Calculated properties

formula; functional; remark; result
MoZr gate electrode on amorphous ZrO₂; r2SCAN with HSE06 band edges; "a learned potential made the glass; doubtful"; p-type SBH 4.11 eV
crystalline MoOs gate electrode on amorphous Al₂O₃; r2SCAN with HSE06 band edges; "a learned potential made the glass; doubtful"; p-type SBH 4.067 eV
amorphous Ge₂Sm₂O₇/GaN interface; r2SCAN with hybrid band edges; "a learned potential made the glass; 4f levels left out"; valence band offset (GaN relative to Ge₂Sm₂O₇) 1.03 eV
GaTi on amorphous SiO2; r2SCAN with HSE06 band edges; "a learned potential made the glass; doubtful"; p-type SBH 5.041 eV
crystalline Al gate electrode on amorphous ZrO₂; r2SCAN with HSE06 band edges; "a learned potential made the glass; doubtful"; p-type SBH 4.16 eV
Pmmn CuTe(001) on I4/mmm Bi2O2Se(101); r2SCAN+rVV10 with HSE06 band edges; this method failed a lab check: a barrier's change between two metals on one substrate; p-type SBH 0.31 eV
crystalline Zr₃Nb gate electrode on amorphous HfO₂, with 7 interfacial O atoms per nm²; r2SCAN with HSE06 band edges; "a learned potential made the glass; doubtful"; p-type SBH 4.328 eV
crystalline Os₃Cu gate electrode on amorphous ZrO₂, with 7 interfacial O atoms per nm²; r2SCAN with HSE06 band edges; "a learned potential made the glass; doubtful"; p-type SBH 2.461 eV
largely disordered Tl3Zr on amorphous Al2O3; r2SCAN with HSE06 band edges; "a learned potential made the glass; doubtful"; p-type SBH 4.499 eV
Ni on amorphous SiO2; r2SCAN with HSE06 band edges; "a learned potential made the glass; doubtful"; p-type SBH 4.70 eV
Zr₃Mn gate electrode on amorphous HfO₂; r2SCAN with HSE06 band edges; "a learned potential made the glass; doubtful"; p-type SBH 4.287 eV
crystalline TaZrC₂ gate electrode on amorphous HfO₂, with 7 interfacial O atoms per nm²; r2SCAN with HSE06 band edges; "a learned potential made the glass; doubtful"; p-type SBH 4.185 eV
Ag₃Hf gate electrode on amorphous HfSiO₄; r2SCAN with HSE06 band edges; "a learned potential made the glass; doubtful"; p-type SBH 4.982 eV
crystalline HfAlC₂ gate electrode on amorphous HfO₂, with 4.5 interfacial O atoms per nm²; r2SCAN with HSE06 band edges; "a learned potential made the glass; doubtful"; p-type SBH 4.257 eV
P-6m2 MoP(10-10) on I4mm Pb2ZrTiO6(100) [perovskite (110)]; r2SCAN+rVV10 with HSE06 band edges; this method failed a lab check: a barrier's change between two metals on one substrate; p-type SBH 2.80 eV
1L BiOBr/Pt(111); r2SCAN+rVV10 with HSE06 band edges; this method failed a lab check: a barrier's change between two contacts, against spectra; p-type SBH 2.95 eV